Ba3 Bi6 Ce2 Th1 (C2/m) was studied in r2SCAN+rVV10, where its conventional cell volume equals 935.5 Å³ and its number of atoms in the cell equals 24. Within PET-MAD-S 1.6 (machine-learned potential), Cl6 In2 Pb1 Sr1 (R3) is found to have a conventional cell volume (hexagonal axes) of 1013 Å³ and a number of formula units Z of 3. Within PBE, Al2 Co1 Ru1 (Fm-3m) is found to have a conventional cell volume of 202.2 Å³ and a number of formula units Z of 4. CaWS4 (I41/a) was studied in vdW-DF2, where its conventional cell volume equals 628.5 Å³ and its number of atoms in the cell equals 24. Ca5 Cu1 Mg1 (P4/mmm) was studied in r2SCAN, where its conventional cell volume equals 234.8 Å³ and its number of atoms in the cell equals 7. Within PBEsol+U, Au1 Be1 Cu1 Se4 Si1 (I-4) is found to have a conventional cell volume of 329.3 Å³, a number of atoms in the cell of 16 and a volume per atom of 20.58 Å³. Within SevenNet-0 (machine-learned potential), Cr1 Hf1 Mn3 Zr1 (R3m) is found to have a conventional cell volume (hexagonal axes) of 260.6 Å³ and a number of formula units Z of 3. Within r2SCAN, La4 Ni3 O12 (C2/m) is found to have a conventional cell volume (Z = 2) of 440.0 Å³. Within vdW-DF-cx, Ba1 Fe2 Se3 (Pnma) is found to have a conventional cell volume (Z = 4) of 546.5 Å³. Ag4 N2 O2 S1 (Pna2$_1$) was studied in r2SCAN, where its conventional cell volume (Z = 4) equals 541.4 Å³. Os (P63/mmc) was studied in PBE, where its conventional cell volume equals 28.26 Å³ and its number of atoms in the cell equals 2. Within r2SCAN+rVV10, B1 AlN is found to have a conventional cell volume of 65.48 Å³, a number of formula units Z of 4 and a volume per atom of 8.185 Å³. Within HISS+SOC, Hg3 S4 Sn1 (P-43m) is found to have a conventional cell volume (Z = 1) of 216.3 Å³. Within rev-vdW-DF2, Ni2P2S3Se3 (R3) is found to have a conventional cell volume (hexagonal axes) of 585.2 Å³ and a number of atoms in the cell of 30. LiSnH3 (P4mm) was studied in PBE (remark: doubtful: it relaxed to a cell whose proportions differ from the given one's by over 8%), where its conventional cell volume (Z = 1) equals 108.9 Å³ and its volume per atom equals 21.79 Å³. Ir1 Li5 O4 (C2/m) was studied in LDA, where its conventional cell volume (Z = 2) equals 192.7 Å³.